DFT results

[DFT-PBEsol] AlB2FeO6 (R-3, rhombohedral) (remark: not the ground state): elastic tensor component C44 = 92.41 GPa, largest single-site spin moment (m_max) = 3.988 Bohr magnetons, polycrystalline Poisson's ratio ν (Hill average) = 0.263, polycrystalline longitudinal sound velocity = 9.424 km s⁻¹, aggregate shear-wave velocity VS = 5.347 km s⁻¹, Debye temperature derived from elastic moduli = 868.8 K
[SevenNet-0 (machine-learned potential)] IrNi (I41/amd, tetragonal): elastic tensor component C44 = 91.62 GPa, polycrystalline Poisson's ratio ν (Hill average) = 0.412, polycrystalline longitudinal sound velocity = 4.612 km s⁻¹, aggregate shear-wave velocity VS = 1.782 km s⁻¹, Debye temperature derived from elastic moduli = 257.9 K
[MACE-MPA-0 (machine-learned potential)] Cu2Gd2In (P4/mbm, tetragonal): elastic tensor component C44 = 40.97 GPa, polycrystalline Poisson's ratio ν (Hill average) = 0.328, polycrystalline longitudinal sound velocity = 3.528 km s⁻¹, aggregate shear-wave velocity VS = 1.786 km s⁻¹, Debye temperature derived from elastic moduli = 212.5 K
[DFT-PBEsol] CrAg3S4 (P-43m): elastic tensor component C44 = 6.62 GPa, largest single-site spin moment (m_max) = 1.235 Bohr magnetons, polycrystalline Poisson's ratio ν (Hill average) = 0.351, polycrystalline longitudinal sound velocity = 3.200 km s⁻¹, aggregate shear-wave velocity VS = 1.532 km s⁻¹, Debye temperature derived from elastic moduli = 174.3 K
[MACE-MPA-0 (machine-learned potential)] Be2Cd2HgS5 (R3m, rhombohedral): elastic tensor component C44 = 15.57 GPa, polycrystalline Poisson's ratio ν (Hill average) = 0.356, polycrystalline longitudinal sound velocity = 4.255 km s⁻¹, aggregate shear-wave velocity VS = 2.011 km s⁻¹, Debye temperature derived from elastic moduli = 242.5 K
[HSE12] Cu2Nb (Fd-3m, cubic): elastic tensor component C44 = 37.04 GPa, largest single-site spin moment (m_max) = 1.216 Bohr magnetons, polycrystalline Poisson's ratio ν (Hill average) = 0.358, polycrystalline longitudinal sound velocity = 5.096 km s⁻¹, aggregate shear-wave velocity VS = 2.396 km s⁻¹, Debye temperature derived from elastic moduli = 333.6 K
[SevenNet-l3i5 (machine-learned potential)] Hf2RhV3 (R-3m, rhombohedral): elastic tensor component C44 = 25.02 GPa, polycrystalline Poisson's ratio ν (Hill average) = 0.457, polycrystalline longitudinal sound velocity = 4.254 km s⁻¹, aggregate shear-wave velocity VS = 1.196 km s⁻¹, Debye temperature derived from elastic moduli = 160.4 K
[MACE-MPA-0 (machine-learned potential)] Ag5Al2 (R-3m, rhombohedral): elastic tensor component C44 = 23.18 GPa, polycrystalline Poisson's ratio ν (Hill average) = 0.353, polycrystalline longitudinal sound velocity = 3.697 km s⁻¹, aggregate shear-wave velocity VS = 1.762 km s⁻¹, Debye temperature derived from elastic moduli = 228.2 K
[SevenNet-l3i5 (machine-learned potential)] PdRu5Si4 (P4/mmm, tetragonal): elastic tensor component C44 = 20.85 GPa, polycrystalline Poisson's ratio ν (Hill average) = 0.420, polycrystalline longitudinal sound velocity = 5.794 km s⁻¹, aggregate shear-wave velocity VS = 2.155 km s⁻¹, Debye temperature derived from elastic moduli = 308.8 K
[DFT-PBEsol] C11b PdZr2: elastic tensor component C44 = 67.11 GPa, polycrystalline Poisson's ratio ν (Hill average) = 0.329, polycrystalline longitudinal sound velocity = 4.987 km s⁻¹, aggregate shear-wave velocity VS = 2.516 km s⁻¹, Debye temperature derived from elastic moduli = 312.4 K
[MACE-MPA-0 (machine-learned potential)] N5Sc4Y (I4/m, tetragonal): elastic tensor component C44 = 156.9 GPa, polycrystalline Poisson's ratio ν (Hill average) = 0.175, polycrystalline longitudinal sound velocity = 9.016 km s⁻¹, aggregate shear-wave velocity VS = 5.658 km s⁻¹, Debye temperature derived from elastic moduli = 804.8 K
[PET-OMat-S (machine-learned potential)] AlCo4GeMn2 (R-3m, rhombohedral): elastic tensor component C44 = 90.52 GPa, polycrystalline Poisson's ratio ν (Hill average) = 0.292, polycrystalline longitudinal sound velocity = 6.674 km s⁻¹, aggregate shear-wave velocity VS = 3.618 km s⁻¹, Debye temperature derived from elastic moduli = 530.2 K